When Ca₂Cu₆Sb₅ (I4/mmm) is calculated with DFT (r2SCAN), the ρλ figure of merit along the worst transport axis is 40.0 ×10⁻¹⁶ Ω m².
We ran DFT (r2SCAN) on Ba₂Pd₄RhSb₃ (P4̄m2) and found that its ρλ figure of merit along the worst transport axis is 34.5 ×10⁻¹⁶ Ω m² and its spin polarization P of the electric current is 18 %.
When CeLiPu₂S₄ (P2/m) is calculated with DFT (r2SCAN), the ρλ figure of merit along the worst transport axis is 275 ×10⁻¹⁶ Ω m².
When YRu2IrB (P4/mmm) is calculated with DFT (r2SCAN), the ρλ figure of merit along the worst transport axis is 17.8 ×10⁻¹⁶ Ω m².